Simulation summary

Formula  Symmetry  System  Functional  Remark  r2SCAN+U BTE mean phonon thermal conductivity at room temperature neglecting phonon-isotope scattering [W/mK]  κ_L along a at room temperature (BTE, r2SCAN+U) [W/mK]  r²SCAN+U Boltzmann transport lattice thermal conductivity κ_lat along [001] at room temperature [W/mK]
Mg4VO5 (magnesium vanadium oxide)  C2/m  temperature: 300  r²SCAN+U  without scattering by spins  30.31  27.57  25.73